Cd1 Mg1 O2 (R-3m, no. 166) was studied in DFT-r2SCAN (remark: without LO-TO splitting), where its highest zone-center phonon frequency equals 517 cm⁻¹.

Within DFT-HSE06, the (110) surface of Sc5Ni4Zn (P4/mmm) (8.9 Å film) is found to have a work function of 3.55 eV.